| Crystal | Space group | System | Method | Remark | Surface energy [J/m2] |
|---|---|---|---|---|---|
| (111)-oriented ScAsS surface | P4/nmm, No. 129 | - | r2SCAN | - | 0.62 |
| (100)-oriented FePt2Ni8 surface | C2/m, No. 12 | 18.5 Å thick film | HISS | doubtful: it includes the strain energy of another functional's geometry | 1.20 |